low-BaSi₂O₅ | DFT-r2SCAN (remark: without LO-TO splitting) | top zone-centre optical mode: 1130 cm⁻¹
CaIn₂GeCl₆ (R3) | DFT-r2SCAN | hole effective mass (harmonic mean over directions): 1.964 m₀